Al on the Hf site neighboring Y on the Hf site in monoclinic HfO2 was studied in HSE06 hybrid DFT, where its E_b for Al_Hf (q = -1) + Y_Hf (q = -1) ⇌ (Al_Hf-Y_Hf) (q = -2) (> 0 is attractive) equals 0.08 eV. Mg on Ga's site next to Zn on Ga's site in beta-Ga2O3 in C2/m was studied in r2SCAN meta-GGA, where its E_b for Mg_Ga (q = 0) + Zn_Ga (q = 0) ⇌ (Mg_Ga-Zn_Ga) (q = 0) (> 0 is attractive) equals 0.20 eV, its E_b for Mg_Ga (q = -1) + Zn_Ga (q = 0) ⇌ (Mg_Ga-Zn_Ga) (q = -1) (> 0 is attractive) equals 0.10 eV and its E_b for Mg_Ga (q = -1) + Zn_Ga (q = -1) ⇌ (Mg_Ga-Zn_Ga) (q = -2) (> 0 is attractive) equals -0.42 eV.